compound & space group & theory & result \\
\hline
NbP & I41md & revPBE & unit cell volume (Z = 4) 129.0 Å³ \\
Fe$_2$O$_3$ & No. 152 & r2SCAN+U & cell volume V (Z = 3) 217.7 Å³ \\
Pt$_3$Al$_7$ & No. 229 & r2SCAN & volume of the unit cell 664.8 Å³; number of atoms in the cell 40 \\
CsCl-type LaMg & - & rSCAN & unit cell volume 63.13 Å³; number of formula units Z 1 \\
rutile NbO2 & P42/mnm & LDA & unit cell volume (Z = 2) 68.79 Å³ \\
LaIr2Zn2 & I4/mmm & SOGGA & unit cell volume 179.0 Å³; number of formula units Z 2; volume per atom 17.90 Å³ \\
lacunar spinel GaV4Se8 & F-43m & LDA & unit-cell volume 968.8 Å³; number of atoms in the cell 52; volume per atom 18.63 Å³ \\
BiGeRuO$_7$ & No. 4 & r2SCAN+rVV10 & unit cell volume (Z = 2) 275.6 Å³ \\